Calculated properties

| Formula | Symmetry | Functional | Result |
|---|---|---|---|
| Ag(NH3)CN | Pbcm, no. 57 | r²SCAN+rVV10 shifted to the HSE06 gap | n∞ 1.92; high-frequency dielectric constant ε∞ 3.70; index of refraction at 589 nm 2.01; long-wavelength refractive-index anisotropy 0.091; birefringence Δn at 589 nm 0.096; Abbe number (νd) 14 |
| Sc5SnSi2 | I4/mcm, no. 140 | r2SCAN | 3d-projected local density of states at the Fermi level per eV per scandium atom 1.27; 5s-projected local density of states at the Fermi level per eV per tin atom 0.010; 5p-projected local density of states at the Fermi level per eV per tin atom 0.096; 3p-projected local density of states at the Fermi level per eV per silicon atom 0.15 |